Computed values

1. MgCdTe2 (space group R3m): r2SCAN+rVV10 with HSE06 band edges Fermi-level limit for hole doping measured upward from the top of the valence band 0.06 eV, n-type pinning energy below the conduction band minimum -0.05 eV
2. InGaN₂ (space group Pmc2₁): r2SCAN with HSE06 band edges Fermi-level limit for hole doping measured upward from the top of the valence band 0.03 eV, n-type pinning energy below the conduction band minimum -2.01 eV